With r2SCAN+U, we obtain for PuTa2O7 (space group C2/m) a depth of the opposite-spin VBM below the overall VBM of 0.08 eV and an opposite-spin conduction band edge above the CBM of 1.02 eV.
Calculations on Cs3PaCl7 (space group Cm) with r2SCAN+rVV10 yield a depth of the opposite-spin VBM below the overall VBM of 2.23 eV and an opposite-spin conduction band edge above the CBM of 0.46 eV.
With r2SCAN+U, we obtain for LiCu2BP2O8(OH)2 (space group C2/c) a depth of the opposite-spin VBM below the overall VBM of 0.02 eV and an opposite-spin conduction band edge above the CBM of 3.13 eV.
Calculations on Bi3V16O32 (space group P1) with r2SCAN+U yield a depth of the opposite-spin VBM below the overall VBM of 1.63 eV and an opposite-spin conduction band edge above the CBM of 0.16 eV.
Calculations on C14H24Cl12MnN8Nb6 (space group Fm-3m) with r2SCAN+rVV10 yield a depth of the opposite-spin VBM below the overall VBM of 0.34 eV and an opposite-spin conduction band edge above the CBM of 0.01 eV.
Calculations on Rb4Ce3BiS8 (space group R-3m) with r2SCAN+rVV10 yield a depth of the opposite-spin VBM below the overall VBM of 0.03 eV and an opposite-spin conduction band edge above the CBM of 0.07 eV.
With DFT-r2SCAN, we obtain for SmGd3Al4O12 (space group Pm) a depth of the opposite-spin VBM below the overall VBM of 0.01 eV and an opposite-spin conduction band edge above the CBM of 0.03 eV.
Calculations on K3CuCl5 (space group I422) with r2SCAN+U+rVV10 yield a depth of the opposite-spin VBM below the overall VBM of 0.03 eV and an opposite-spin conduction band edge above the CBM of 4.13 eV.
With r2SCAN+U, we obtain for Li3Mn3TiO8 (space group P-1) a depth of the opposite-spin VBM below the overall VBM of 0.34 eV and an opposite-spin conduction band edge above the CBM of 0.02 eV.
With r2SCAN+rVV10, we obtain for Rb2LiGdCl6 (space group Fm-3m) a depth of the opposite-spin VBM below the overall VBM of 0.00 eV and an opposite-spin conduction band edge above the CBM of 0.95 eV.
With r2SCAN+U, we obtain for K2CoPt2O6 (space group C2/m) a depth of the opposite-spin VBM below the overall VBM of 0.07 eV and an opposite-spin conduction band edge above the CBM of 0.00 eV.
With r2SCAN+U, we obtain for ZnNiO(AsO4) (space group Pnma) a depth of the opposite-spin VBM below the overall VBM of 0.24 eV and an opposite-spin conduction band edge above the CBM of 1.98 eV.